Calculated properties

1. Be₂SnSiAs₄ (I4̄), phosphorus-for-silicon substitution (P_{Si}): r2SCAN with HSE06 band edges (remark: further charges may be stable) E(+1/0) - E_VBM 0.96 eV, E_CBM - E(+1/0) 0.35 eV
2. Ca₂CuRhN₂ (Pmmm): DFT-r2SCAN stiffness coefficient c44 33.6 GPa, stiffness coefficient c55 43.2 GPa, stiffness coefficient c66 30.7 GPa
3. Ba₂Nd₂Co₄O₁₁ (P2/m): DFT-HSE06 (remark: 4f moments left out) magnitude of the largest Co magnetic moment within atomic spheres 2.76 μB, magnitude of the largest O magnetic moment within atomic spheres 0.15 μB
4. Zr₂NiN (Cmcm): DFT-r2SCAN σ_abs/V for a small spherical nanoparticle in water at λ = 400–700 nm 15 μm²/μm³, σ_abs/V for a small spherical nanoparticle in water at λ = 700–1350 nm 6.0 μm²/μm³
5. La₂NiIr₄Ge₃ (P4̄m2): DFT-r2SCAN N(EF) 0.49 per eV per atom
6. beta-silicon nitride: Boltzmann equation in the hybrid HSE06 κC/(κP + κC) at 300 K (phonon BTE, HSE06) 0.10 %, max-to-min anisotropy ratio of the phonon thermal conductivity at 300 K from HSE06 BTE calculations 2.36, κL along the lowest-κ direction at 300 K (HSE06, BTE) 137.90 W/m·K, mean ratio of phonon linewidth to phonon frequency at 300 K from the Boltzmann equation with HSE06 force constants 0.17 %, average lattice thermal conductivity at 300 K from the Boltzmann transport equation (HSE06) 200.31 W/m·K, average lattice thermal conductivity at 300 K for a grain size of 20 nm (HSE06) 24.6 W/m·K [experiment: thermal conductivity = 29 W/(m K) (ceramic, hot-pressed sintered body)]
7. KPuGeSe₄ (P2₁): r2SCAN+rVV10 heat of formation -1.22 eV atom⁻¹
8. ZrTi₂SiO₈ (Cmmm): DFT-r2SCAN volume per atom 10.3 A^3/atom
9. W₀.₅Nb₀.₅S₂ (R3m), random solid solution: r2SCAN+rVV10 mixing enthalpy 7.8 meV atom⁻¹, Ω (regular solution model) 0.094 eV per shared site, net spin magnetic moment per atom 0.00 Bohr magnetons per atom, mass per unit volume 5.99 g/cm^3, (V − V_Vegard)/V_Vegard -1.1 %
10. Ca₃GeN₃ (R3̄): DFT-r2SCAN cv at 298 K 0.605 J/(g K)
11. NdRhIn (P6̄2m): DFT-r2SCAN plasma energy 3.35 eV, RMS Fermi velocity 3.71 ×10⁵ m/s, bulk resistivity × electron mean free path 17.6 ×10⁻¹⁶ Ω m², lowest free-carrier plasma energy 2.82 eV, largest principal plasma frequency 4.22 eV, ρ × λ (best axis) 11.3 ×10⁻¹⁶ Ω m²
12. ordered SnSe₀.₂₅S₀.₇₅ (Pm): r2SCAN+rVV10 shifted to the HSE06 gap theoretical E_onset − Eg 0.50 eV, absorption threshold for vertical transitions at α = 10 μm⁻¹ 1.99 eV, direct absorption coefficient at 589 nm 15 per μm, ideal solar cell efficiency for a 0.5 μm thick absorber with direct absorption only 18.9 %
13. CaCuGe (P6̄m2): DFT-r2SCAN heat of formation -0.49 eV atom⁻¹
14. HfIrGe (P6̄m2): DFT-PBEsol lowest zone-center optical phonon frequency (negative if imaginary) 102.5 cm-1
15. chalcopyrite CuInS2 (I-42d), Mg on In's site, in the growth that favours it most: r2SCAN with HSE06 band edges E_form (EF at midgap) 0.31 eV
16. YIrAl (Pbcm): DFT-r2SCAN mean Bader atomic volume of yttrium 15.6 Å^3, mean Bader atomic volume of iridium 34.0 Å^3, mean Bader atomic volume of aluminum 9.1 Å^3
17. Cs₂PrBiS₄ (P2/m): r2SCAN+rVV10 shifted to the HSE06 gap refractive index extrapolated to infinite wavelength 2.44, high-frequency dielectric constant 5.96, RI at 589 nm 2.63, birefringence in the long-wavelength limit 0.157, birefringence (λ = 589 nm) 0.226, reciprocal dispersive power 9.5
18. Ti2CoZn2 (I4/mmm): DFT-r2SCAN plasma energy 3.13 eV, RMS Fermi velocity 2.97 ×10⁵ m/s, bulk resistivity × electron mean free path 17.6 ×10⁻¹⁶ Ω m², lowest free-carrier plasma energy 1.98 eV, largest principal plasma frequency 3.56 eV, ρ × λ (best axis) 14.3 ×10⁻¹⁶ Ω m²
19. Na₈GeAs₄ (Fd3̄m), antimony-for-germanium substitution (Sb_{Ge}), growth conditions giving the lowest defect formation energy: r2SCAN with HSE06 band edges (remark: further charges may be stable) E_form (EF at midgap) 0.20 eV
20. MgZn₂(AsO₄)₂ (P2₁/c), missing zinc atom (V_{Zn}): r2SCAN with HSE06 band edges (remark: further charges may be stable) unpaired-spin count for q = +2 0.00, unpaired-spin count for q = +1 1, unpaired-spin count for q = 0 0.00, unpaired-spin count for q = -1 1, unpaired-spin count for q = -2 0.00
21. Mo₄S₅SeTe₂ (Pm): rVV10 theoretical largest Eg near the Fermi energy 0.492 eV, theoretical HOMO-LUMO gap 0.492 eV
22. Ba₄Bi₂O(103) (I4mm), outermost layer Ba, subsurface O, from the bulk band edges: r2SCAN+rVV10 E_vac − E_VBM 2.97 eV
23. TiNiSb (P4/nmm): SevenNet-l3i5 (machine-learned potential) lowest zone-center optical phonon frequency (negative if imaginary) 70.25 cm-1
24. SrMgO₄ (C2): RPA@r2SCAN heat of formation -1.92 eV atom⁻¹
25. NbVW₁₄ (Cmmm): DFT-r2SCAN volume per atom 15.8 A^3/atom
26. gallium phosphide (GaP) (Cm): DFT-r2SCAN mass per unit volume 3.98 g/cm^3, decomposition energy ΔEd (compound minus competing phases) 153 meV atom⁻¹, crystal binding energy relative to isolated atoms 3.48 eV atom⁻¹ [experiment: GaP (F-43m): cohesive energy = 163 kcal/mol (four-coordinate structure); GaP (sphalerite, F-43m): density = 4131 kg/m³]
27. AgAsS₂ (R3̄), T = 300 K: DFT-r2SCAN upper cut-off frequency enclosing 50% of the integrated spectral thermal conductivity κ(ω) 21 cm-1, upper cut-off frequency enclosing 90% of the integrated spectral thermal conductivity κ(ω) 38 cm-1
28. ordered Cd₀.₇₅Mg₀.₂₅S (Amm2): DFT-r2SCAN (remark: without LO-TO splitting) highest Γ-point phonon frequency 328 cm-1
29. CaMnSbO₆ (P3̄1c): r2SCAN+U (remark: metallic, and in good metals electrons carry most of the heat) bulk modulus divided by modulus of rigidity 2.39, longitudinal speed of sound 6.12 km s⁻¹, shear wave velocity 3.17 km s⁻¹, Debye-averaged speed of sound 3.55 km s⁻¹, Debye characteristic temperature 455 K, minimum lattice contribution to the thermal conductivity 1.3 W/m·K
30. YPdGa (P-62m): DFT-r2SCAN imaginary part of the interband dielectric function at 3 eV 11, imaginary part of the interband dielectric function at 5 eV 6.8
31. Ca₉W₂O₉ (I4/mmm): DFT-r2SCAN mass per unit volume 5.15 g/cm^3, decomposition energy ΔEd (compound minus competing phases) 124 meV atom⁻¹, crystal binding energy relative to isolated atoms 5.79 eV atom⁻¹, DOS(EF) 0.10 per eV per atom
32. Y2Mo4O15 (P21/c): DFT-r2SCAN stiffness coefficient c44 39.6 GPa, stiffness coefficient c55 25.0 GPa, stiffness coefficient c66 33.4 GPa, stiffness coefficient c15 -10.5 GPa, stiffness coefficient c25 -6.7 GPa, stiffness coefficient c35 -4.9 GPa